Calculated properties

Zr2Mn2In in Cmmm; r²SCAN; calculated density: 6.87 g/cm³
Ba2 Gd1 O6 W1 in No. 225; r²SCAN; calculated density: 7.79 g/cm³; energy above the convex hull of competing phases: 23 meV atom⁻¹; crystal binding energy relative to isolated atoms: 6.39 eV/atom; density of states at the Fermi level: 0.22 per eV per atom
Ge1 Mn2 Se6 Ta1 in No. 143; r2SCAN+rVV10; calculated density: 6.13 g/cm³; energy above the convex hull of competing phases: 44 meV atom⁻¹; crystal binding energy relative to isolated atoms: 4.25 eV/atom
Mg3 Se1 Te2 in No. 9; r2SCAN+rVV10; calculated density: 3.67 g/cm³; energy above the convex hull of competing phases: 18 meV atom⁻¹; crystal binding energy relative to isolated atoms: 3.35 eV/atom
Cd3 In2 S8 Zn2 in No. 22; r²SCAN; calculated density: 4.386 g/cm³; mean nearest-neighbor separation: 2.399 Å; a-axis length: 11.09 Å; cell parameter along the b axis: 11.22 Å; cell length c: 11.61 Å; Zn–neighbour distance averaged over the 4 closest atoms: 2.362 Å
Ge3 Mg2 O8 in No. 186; r²SCAN; calculated density: 4.91 g/cm³; energy above the convex hull of competing phases: 47 meV atom⁻¹; crystal binding energy relative to isolated atoms: 5.06 eV/atom
Si0.73Al0.27O1.36N0.34 glass; r2SCAN+rVV10 (remark: a learned potential made the glass); mass density (ρ): 2.61 g/cm³
Si0.61Al0.39O1.25N0.37 glass; a learned potential; mass density (ρ): 2.653 g/cm³; atomic number density: 79.227 atoms/nm³; ⟨CN_cation⟩: 4.094
C4H4AgF4N2NbO in No. 64; r2SCAN+rVV10 (remark: elastically unstable); calculated density: 3.08 g/cm³
Co1 H6 Li1 Pb1 in No. 156; GGA-PBEsol; calculated density: 5.498 g/cm³; mean nearest-neighbor separation: 1.661 Å; a-axis length: 4.504 Å; cell length c: 4.799 Å; mean Li-site bond distance (CN = 9): 2.165 Å
FeNbO4 (iron orthoniobate) in No. 12; r2SCAN+U; calculated density: 4.60 g/cm³; energy above the convex hull of competing phases: -17 meV atom⁻¹
N30 Ti23 in No. 12; r²SCAN; calculated density: 4.53 g/cm³; energy above the convex hull of competing phases: 64 meV atom⁻¹; crystal binding energy relative to isolated atoms: 6.41 eV/atom; density of states at the Fermi level: 0.15 per eV per atom
HfO2–Ta2O5–SiO2 glass (62.7 mol% HfO2, 18.3 mol% Ta2O5, 18.9 mol% SiO2); r2SCAN+rVV10 (remark: a learned potential made the glass); mass density (ρ): 7.768 g/cm³; elastic modulus (E): 120.541 GPa; ⟨CN_cation⟩: 5.792; avg. bond length: 2.014 Å; per-atom formation energy: -3.356 eV/atom
Ag3 Ga1 in No. 187; r²SCAN; calculated density: 9.57 g/cm³; energy above the convex hull of competing phases: 24 meV atom⁻¹; crystal binding energy relative to isolated atoms: 2.85 eV/atom; density of states at the Fermi level: 0.23 per eV per atom
Ti2O3 in Ia-3; r²SCAN; calculated density: 4.46 g/cm³; energy above the convex hull of competing phases: 52 meV atom⁻¹; crystal binding energy relative to isolated atoms: 6.69 eV/atom; density of states at the Fermi level: 0.40 per eV per atom; vs measured: Ti2O3 (R-3c): cohesive energy = 6.641 eV per atom (heats of formation); Ti2O3 (corundum type, R-3c): density = 4486 kg/m³
BeCdZn2S4 in Amm2; r²SCAN; calculated density: 4.023 g/cm³; mean nearest-neighbor separation: 2.253 Å; a-axis length: 3.798 Å; cell parameter along the b axis: 7.688 Å; cell length c: 10.76 Å; mean Be-site bond distance (CN = 4): 2.214 Å
O7 Si2 W1 in No. 4; r2SCAN+rVV10; calculated density: 4.49 g/cm³; energy above the convex hull of competing phases: 34 meV atom⁻¹; crystal binding energy relative to isolated atoms: 6.53 eV/atom
Ca2 Rh3 Zn1 in No. 166; r²SCAN; calculated density: 7.13 g/cm³; energy above the convex hull of competing phases: -23 meV atom⁻¹; crystal binding energy relative to isolated atoms: 4.16 eV/atom; density of states at the Fermi level: 0.55 per eV per atom
Ba1 Ge1 O4 Sr1 in No. 19; GGA-PBEsol; calculated density: 5.57 g/cm³
F1 Ga1 O4 V2 in No. 12; r2SCAN+U; calculated density: 4.24 g/cm³; energy above the convex hull of competing phases: 23 meV atom⁻¹
F1 H5 Li6 in No. 12; GGA-PBEsol; calculated density: 1.143 g/cm³; mean nearest-neighbor separation: 1.987 Å; a-axis length: 4.889 Å; cell parameter along the b axis: 8.466 Å; cell length c: 4.889 Å; conventional unit cell angle β: 109.5 °
Au1 C2 Hf4 S1 in No. 187; r²SCAN; calculated density: 12.8 g/cm³
Ag1 Cu1 Ge1 Te4 Zn1 in No. 82; r2SCAN+rVV10; calculated density: 6.00 g/cm³; energy above the convex hull of competing phases: 3 meV atom⁻¹; crystal binding energy relative to isolated atoms: 3.06 eV/atom
Ga1 Nb1 O5 Sb1 in No. 15; r2SCAN+rVV10; calculated density: 5.90 g/cm³; energy above the convex hull of competing phases: 70 meV atom⁻¹; crystal binding energy relative to isolated atoms: 5.56 eV/atom
C2 Ca1 Ni1 in No. 38; r²SCAN; calculated density: 4.10 g/cm³; energy above the convex hull of competing phases: 14 meV atom⁻¹; crystal binding energy relative to isolated atoms: 5.75 eV/atom; density of states at the Fermi level: 0.09 per eV per atom
Si12Se88 glass (at.%); r2SCAN+rVV10 (remark: a learned potential made the glass); mass density (ρ): 3.90 g/cm³
Ce1 N2 Ti1 in No. 62; r²SCAN; calculated density: 7.08 g/cm³; crystal binding energy relative to isolated atoms: 6.34 eV/atom; density of states at the Fermi level: 0.717 per eV per atom
NiPd2 in Immm; r²SCAN; calculated density: 10.99 g/cm³
P1 Ta4 in No. 63, no spin; r2SCAN+rVV10; calculated density: 14.98 g/cm³; crystal binding energy relative to isolated atoms: 7.87 eV/atom; density of states at the Fermi level: 0.471 per eV per atom
ScAg4Sn in P6/mmm; r²SCAN; calculated density: 8.50 g/cm³
Al6 Ni9 Si10 in No. 44; r²SCAN; calculated density: 4.93 g/cm³; energy above the convex hull of competing phases: 20 meV atom⁻¹; crystal binding energy relative to isolated atoms: 4.90 eV/atom; density of states at the Fermi level: 0.20 per eV per atom
La3As2O7Br in P42/mnm; r²SCAN; calculated density: 5.25 g/cm³